DFT results

formula & symmetry & case & method & result & experiment \\
\hline
triclinic C9H10N4S2 & P-1 & V_N defect, 2i Wyckoff site with reduced coordinates (0.39, 0.29, 0.87) & DD-RSH-CAM & transition level above valence band (+1/0) 1.72 eV; transition level below conduction band (+1/0) 4.17 eV; transition level above valence band (0/-1) 2.40 eV; transition level below conduction band (0/-1) 3.49 eV & - \\
Ta2WVS8 & Pmm2 & P substituting for S (next to 1 Ta and 2 V), 1 in 16 & r2SCAN+D3(BJ) & density of states within about 0.4 eV of the Fermi level 0.344 states/eV per atom; spin polarisation near the Fermi level 12.54 %; net spin moment of the cell 2.991 μB; largest spin moment on one atom 1.137 μB & - \\
orthorhombic plutonium cobalt carbide (PuCoC2) & Amm2 & - & r2SCAN & states at Fermi level with spin-orbit coupling 0.70 per eV per atom & - \\
Ba2CePtO6 & Fm-3m & - & HSE06 & calculated band gap 3.16 eV & - \\
brucite-type H2CoO2 & - & - & rev-vdW-DF2 & formation energy -0.86 eV/atom & formation enthalpy = -129.3 kcal/mol (298 K) \\
(V0.875Ga0.125)2O3 & C2/c & random-alloy phase & r2SCAN+U & mixing energy 9.6 meV/atom; interaction parameter 0.220 eV per shared site; density 5.08 g/cm³; volume above Vegard's law 0.3 % & - \\
orthorhombic Fe3Ni intermetallic & Immm & - & r2SCAN & permittivity at 633 nm (ε1) -5.3; permittivity at 633 nm (ε2) 16 & - \\
trigonal rubidium potassium zirconium bromide (RbKZrBr6) & P-31c & - & r2SCAN+rVV10 & electrons per atom (filled shells, Rb 4p) 6.0; band centre from the valence band top (filled shells, Rb 4p) -9.10 eV; electrons per atom (filled shells, K 3p) 6.0; band centre from the valence band top (filled shells, K 3p) -11.77 eV; electrons per atom (filled shells, Zr 4d) 2.5; electrons per atom (filled shells, Br 4p) 5.5 & - \\